{"formula": "Tl8Pb", "sg": "I4/mmm", "xc": "r2SCAN meta-GGA", "mean Bader charge on thallium atoms [e]": 0.00, "mean Bader charge on lead atoms [e]": 0.00}
{"formula": "FeMnBiSr3Sb2O12", "sg": "#9", "xc": "r2SCAN meta-GGA", "maximum local moment m_max [Bohr magnetons]": 3.94, "magnetization [T]": 0.00, "magnetic energy difference ΔE = E_other − EFM (lowest-energy other order) [meV per magnetic atom]": -166}
{"formula": "Pd8MgSb2", "sg": "#71", "xc": "r2SCAN meta-GGA", "volume [Å³/atom]": 16.6}
{"formula": "AgIn2AsS2", "sg": "I-4m2", "case": "Mg on In's site", "xc": "HSE06 hybrid DFT", "transition level ε(0/1-) measured from the VBM [eV]": 0.06, "transition level ε(0/1-) measured down from the CBM [eV]": 0.74}
{"formula": "Zn2TeSe", "sg": "#160", "case": "F_{Se}", "xc": "r2SCAN+rVV10 with HSE06 band edges", "transition level ε(1+/1-) measured from the VBM [eV]": 1.13, "transition level ε(1+/1-) measured down from the CBM [eV]": 0.41}
{"formula": "CuPtSr2N", "sg": "#123", "xc": "r2SCAN meta-GGA", "elastic shear modulus [GPa]": 39.5, "Young's modulus [GPa]": 101, "ν": 0.27, "D_calc [g/cm³]": 7.26, "bulk modulus B [GPa]": 72.8, "universal anisotropy index A^U": 0.75}
{"formula": "RhCo2La6", "sg": "#162", "xc": "r2SCAN+rVV10", "La 5d electron count per atom (filled states)": 2.2, "occupied La 5d band center relative to the Fermi level [eV]": -1.67, "La 4f electron count per atom (filled states)": 0.2, "occupied La 4f band center relative to the Fermi level [eV]": -1.63, "Co 3d electron count per atom (filled states)": 8.0, "occupied Co 3d band center relative to the Fermi level [eV]": -1.66}
{"formula": "CrBaSe2F", "sg": "#11", "xc": "r2SCAN meta-GGA", "root-mean-square displacement of Ba along one axis at 298 K [Å]": 0.113, "root-mean-square displacement of Cr along one axis at 298 K [Å]": 0.085, "root-mean-square displacement of Se along one axis at 298 K [Å]": 0.097, "root-mean-square displacement of F along one axis at 298 K [Å]": 0.128}
{"formula": "Sr2TlNaI6", "sg": "#146", "xc": "r2SCAN+rVV10", "Tl 6s electron count per atom (filled states)": 2.0, "barycentre of the filled part of the Tl 6s band referenced to the valence band edge Ev [eV]": -3.64, "Tl 6p electron count per atom (filled states)": 1.0, "I 5p electron count per atom (filled states)": 5.7, "barycentre of the filled part of the I 5p band referenced to the valence band edge Ev [eV]": -1.32}
{"formula": "brezinaite (Cr3S4)", "sg": "C2/m", "case": "(001) surface, ending in half a plane of Cr over S", "xc": "r2SCAN meta-GGA", "mean surface energy γ [J m-2]": 1.16, "isotropic part of the mean tensile surface stress [N/m]": 0.6}
{"formula": "Al4InSb5", "sg": "#44", "xc": "r2SCAN+rVV10", "remark": "without LO-TO splitting", "highest optical phonon frequency at Γ [1/cm]": 325}
{"formula": "KCl2", "sg": "#139", "xc": "WC", "lowest Γ-point phonon frequency excluding acoustic modes (imaginary reported as negative) [1/cm]": 34.16}
{"formula": "Ru2I5Cl", "sg": "#38", "xc": "r2SCAN+rVV10", "N_4d(EF) of Ru in states/(eV·Ru atom)": 0.27, "N_5p(EF) of I in states/(eV·I atom)": 0.092, "N_3p(EF) of Cl in states/(eV·Cl atom)": 0.043}
{"formula": "chalcopyrite SnBeAs2", "sg": "#122", "xc": "r2SCAN meta-GGA", "average linear thermal expansivity at T = 300 K [×10⁻⁶ K⁻¹]": 6.4, "average linear thermal expansion coefficient between 300 and 1000 K [×10⁻⁶ K⁻¹]": 7.6, "coefficient of thermal expansion at 300 K in the full quasiharmonic approximation [×10⁻⁶ K⁻¹]": 6.6, "average Gruneisen parameter at 300 K": 0.79, "(∂P/∂T)_V at 300 K [MPa/K]": 1.3, "zero-point volume expansion [% of volume]": 0.59}
{"formula": "HgZn2Te3", "sg": "Cc", "xc": "HSE06 + spin-orbit coupling", "thermopower S (undoped, best-conducting direction, 600 K) [μV K⁻¹]": -629, "thermopower S (undoped, best-conducting direction, 900 K) [μV K⁻¹]": -406, "Seebeck coefficient α without doping (second most conductive axis, T = 600 K) [μV K⁻¹]": -647, "Seebeck coefficient α without doping (second most conductive axis, T = 900 K) [μV K⁻¹]": -416, "thermoelectric power of the undoped crystal along its least conducting principal axis at 600 K [μV K⁻¹]": -612, "thermoelectric power of the undoped crystal along its least conducting principal axis at 900 K [μV K⁻¹]": -389}
{"formula": "VCd2Cl6", "sg": "#148", "xc": "r2SCAN+U+rVV10", "calculated Eg [eV]": 2.30}